Simulation summary

Pb3SnO (Pm-3m) | optPBE-vdW | cell volume V: 133.5 Å³ | number of atoms in the cell: 5
In2Ga3As5 (R3m) | LDA | unit cell volume (hexagonal axes): 738.7 Å³ | number of atoms in the cell: 30 | volume per atom: 24.62 Å³
Ca2(O2)3 (C2/m) | r²SCAN+U+rVV10 | unit cell volume: 210.9 Å³ | number of formula units Z: 2 | volume per atom: 13.18 Å³
rhombohedral germanium selenide | PET-OMAD-S (machine-learned potential) | volume of the conventional unit cell (hexagonal axes): 132.1 Å³ | number of formula units Z: 3